First-principles data

According to r2SCAN, Zn4Ga4Al3 (P-1) has a shear modulus of 18.7 GPa, a Young's modulus of 51.6 GPa, a Poisson ratio of 0.38, a density of 5.68 g/cm³, a hydrostatic bulk modulus of 70.7 GPa and a universal anisotropy index of 2.0.